Calculated properties

crystal & space group & system & theory & result \\
\hline
Cu₆ZnO₈ & No. 225 & (111) slab & DFT (r2SCAN) & r2SCAN E_ad(H₂O) -0.49 eV \\
Co₂RuSn₂ & No. 51 & (001) slab & DFT (r2SCAN) & r2SCAN E_ad(H₂O) -0.35 eV; r2SCAN E_ad(NH₃) -0.60 eV; r²SCAN relative adsorption energy ΔΔE_ads(H₂O − NH₃) 0.248 eV \\